When MoOTe (P4/nmm) is calculated with r²SCAN+rVV10, the total spin moment per formula unit is 0.00 μB.

We ran r²SCAN on Ca3Au (Pnma) and found that its total spin moment per formula unit is 0.00 μB.

When Zn4TeS3 (P-43m) is calculated with r²SCAN+rVV10, the total spin moment per formula unit is 0.00 μB.

When PtSeI (P2_1/m) is calculated with r²SCAN+D4, the total spin moment per formula unit is 0.00 μB.

We ran HISS on Co2Ag (P-3m1) (remark: another spin order may be lower) and found that its total spin moment per formula unit is 4.13 μB.

We ran GGA-PBEsol on CoNi2Pd (R-3m) (remark: another spin order may be lower) and found that its total spin moment per formula unit is 3.38 μB.

We ran r²SCANh on natrotantite (Na2Ta4O11) and found that its total spin moment per formula unit is 0.00 μB.

We ran LDA on MoReS2Se2 (P-6m2) and found that its total spin moment per formula unit is 0.00 μB.

We ran r²SCAN on NaRuO3 (Pnna) and found that its total spin moment per formula unit is 1.0 μB.

We ran HSE on AcFeO3 (Imma) and found that its total spin moment per formula unit is 0.00 μB.

When V5Fe2B12 (Immm) is calculated with GGA-PBE, the total spin moment per formula unit is 1.94 μB.

When TaVB3 (Cmcm) is calculated with r²SCAN, the total spin moment per formula unit is 0.00 μB.

We ran r²SCANh on Tl4PbTe3 (I4/mcm) and found that its total spin moment per formula unit is 0.00 μB.

We ran r²SCAN on anatase TiO2 (I41/amd) and found that its total spin moment per formula unit is 0.00 μB.

We ran r²SCAN on Fe4CoPt (P2/m) (remark: another spin order may be lower) and found that its total spin moment per formula unit is 14.09 μB.

When scacchite (MnCl2) (R-3m) is calculated with HSE (remark: not the ground state), the total spin moment per formula unit is 5.00 μB.

We ran HSE on Li2Nb4O11 (R3c) and found that its total spin moment per formula unit is 0.00 μB.

When Cs4Rb3Ni2F11 (I4mm) is calculated with r²SCAN+U, the total spin moment per formula unit is 0.00 μB.

We ran GGA-PBEsol on Cs2S2O7 (P1) and found that its total spin moment per formula unit is 0.00 μB.

We ran r²SCAN on Y4Pt9Al27 (C2/m) and found that its total spin moment per formula unit is 0.00 μB.

We ran revPBE+D3 on KEuSiS4 (P21) and found that its total spin moment per formula unit is 6.01 μB.

We ran HSE on rhombohedral perovskite LaNiO3 and found that its total spin moment per formula unit is 1.0 μB.

We ran r²SCAN+U+rVV10 on NbVO5 (P4/n) and found that its total spin moment per formula unit is 0.00 μB.

We ran GGA-PBE on FeCoPtNi (Pmmm) and found that its total spin moment per formula unit is 5.59 μB.